DFT results

formula & space group & theory & lowest q = 0 optical phonon frequency ν$_{opt}$ (minus sign if imaginary) [cm-1] \\
\hline
PbGe2Si5 & P3m1 & DFT (PBEsol) & 31.48 \\
monoclinic NbPt & #10 & HISS & 87.38 \\